First-principles data

Task: estimate the r²SCAN result for BaPr2ZnS5 (I4/mcm) (300 K).
Answer: phonon thermal conductivity in the a direction inside one 100 nm grain 1.1 W/(m·K), intragranular κ_lat along the b axis (grain size 100 nm) 1.1 W/(m·K) and grain-interior phonon thermal conductivity parallel to c at 100 nm grain size 1.0 W/(m·K)

Task: estimate the r2SCAN+U result for PdCr2O6 (Pnnm).
Answer: pressure derivative of the band gap -3.5 meV/GPa, computed band-gap deformation potential dE_g/d ln V 0.55 eV, computed hydrostatic deformation potential of the lowest direct gap (dE/d ln V) 0.14 eV, logarithmic derivative of the magnetic moment with respect to volume 0.61 and bulk modulus −V(∂P/∂V) 158 GPa

Q: What does r2SCAN+rVV10 with HSE06 band edges give for a NbSe2(0001)/monoclinic ZrO2(110) Schottky contact (remark: this method failed a lab check: a barrier's change between two metals on one substrate)?
A: The Schottky barrier Φn is 3.93 eV and the Schottky barrier Φp is 1.27 eV.

Task: estimate the HISS+SOC result for K2Li2Cd2Se3S (C2).
Answer: computed band gap Eg 2.81 eV

Q: What does r2SCAN shifted to the HSE06 gap give for KTi2V3O12 (R-3c)?
A: The long-wavelength index of refraction is 2.09, the electronic contribution to the dielectric constant is 4.36, the refractive index at a wavelength of 589 nm is 2.18, the double refraction at long wavelengths is 0.014, the birefringence Δn at 589 nm is 0.012 and the Abbe number Vd is 15.

Task: estimate the r²SCAN result for CaPd5Bi2 (Immm).
Answer: imaginary part of the dielectric constant due to interband transitions at 3 eV 11 and imaginary part of the dielectric constant due to interband transitions at 5 eV 6.8

Task: estimate the r2SCAN+D3(BJ) result for ZrPtSSe3 (Cm).
Answer: average volume per atom 22.6 Å³ per atom

Q: What does r²SCAN give for interstitial B in GaAl3O6 (R-3)?
A: The binding energy of an extra boron atom to the host lattice is -6.45 eV, the ΔV_rel(B_i) is 14.2 Å3 and the change in total magnetization of the cell upon insertion of one B atom is 1 Bohr magnetons.

Task: estimate the r²SCAN result for La9Ga4 (I4/m).
Answer: occupation n_5d per La atom 2.2, La 5d-band center vs. EF (occupied states) -1.32 eV, occupation n_4f per La atom 0.1, La 4f-band center vs. EF (occupied states) -0.86 eV, occupation n_4s per Ga atom 1.2 and Ga 4s-band center vs. EF (occupied states) -5.86 eV

Task: estimate the r2SCAN+rVV10 result for LiScSb (P4/nmm).
Answer: crystal density 4.64 g/cc, energy relative to competing phases 25 meV atom⁻¹, E_coh per atom 3.74 eV per atom and D(EF) 0.45 per eV per atom

Q: What does r2SCAN+U give for Zn2Ni3O8 (P6_3mc)?
A: The hull distance is 104 meV atom⁻¹ and the crystal density is 5.74 g/cc.

Task: estimate the r²SCAN result for Au2SbAs (R-3m).
Answer: bulk resistivity times mean free path along the axis where the product is largest 10.8 ×10⁻¹⁶ Ω m²